We ran r²SCAN + spin-orbit coupling on electron transport in rhombohedral Ag1 F3 Mg1 (space group R-3c, no. 167) and found that its Seebeck coefficient at 900 K (doping 1e+18 per cm³) is -544 μV/K, its Seebeck coefficient at 900 K (doping 1e+19 per cm³) is -348 μV/K and its Seebeck coefficient at 900 K (doping 1e+20 per cm³) is -164 μV/K. We ran r2SCAN on an indium(III) nitride(11-20) slab (InN termination above InN) and found that its tensile surface stress averaged over directions is -0.4 N/m. When LiIO3 (space group P63) (+2% uniaxial strain along [0001]) is calculated with MACE-MPA-0 (machine-learned potential), the energy relative to the unstrained cell is 0.810 meV/atom and the uniaxial stress, positive in tension is 0.941 GPa. We ran r2SCAN on tetragonal Ba2 Cu1 Pd3 Sb4 (space group P-4m2, no. 115) and found that its permittivity at 633 nm (ε1) is -3.3 and its permittivity at 633 nm (ε2) is 7.2. When Os-189 Moessbauer spectrometry of trigonal Al1 Co1 O6 Os1 (space group P-31c, no. 163) is calculated with r2SCAN, the isomer shift against a source of ¹⁸⁹Ir (Os) is -1.49 mm/s. We ran LDA on tetragonal Ga1 Mn2 Zn1 (space group P4/mmm, no. 123) and found that its net moment is 1.24 μB per atom. When orthorhombic Gd2 Ni1 Pt2 Sn3 Y1 (space group Amm2, no. 38) is calculated with r2SCAN, the electrons per atom (filled shells, Ni 3d) is 8.9, the band centre from the Fermi level (filled shells, Ni 3d) is -2.10 eV, the electrons per atom (filled shells, Pt 5d) is 9.0, the band centre from the Fermi level (filled shells, Pt 5d) is -3.59 eV, the electrons per atom (filled shells, Sn 5s) is 1.4 and the band centre from the Fermi level (filled shells, Sn 5s) is -7.89 eV. We ran r2SCAN on a hexagonal Mo3 Na1 S3(11-20) slab (space group P6_3/m, no. 176) and found that its surface energy is 0.22 J/m².